Sc4FeCu [P4/mmm] by r2SCAN meta-GGA -> g(E_F) 0.92 per eV per atom
Y2PdAu [Amm2, orthorhombic] by r2SCAN meta-GGA -> g(E_F) 0.56 per eV per atom
Ca2PdCu [P21/m, monoclinic] by r2SCAN meta-GGA -> g(E_F) 0.37 per eV per atom
NbVCAs [P63mc] by r2SCAN meta-GGA -> g(E_F) 0.45 per eV per atom
LaV2Ir2 [I4/mmm, tetragonal] by r2SCAN meta-GGA -> g(E_F) 0.60 per eV per atom
Ti3NiRu2 [P4/mmm] by r2SCAN meta-GGA -> g(E_F) 0.45 per eV per atom
La5Co19 [R-3m] by r2SCAN meta-GGA -> g(E_F) 1.00 per eV per atom
L10 MnGa by r2SCAN meta-GGA -> g(E_F) 0.33 per eV per atom
CaAu2Al3 [C2/m] by r2SCAN meta-GGA -> g(E_F) 0.39 per eV per atom
Y6CuS4 [Cmcm, orthorhombic] by r2SCAN meta-GGA -> g(E_F) 0.50 per eV per atom
NiP2 [Pnnm] by r2SCAN meta-GGA -> g(E_F) 0.19 per eV per atom
Na2MgIn [F-43m, cubic] by r2SCAN meta-GGA -> g(E_F) 0.40 per eV per atom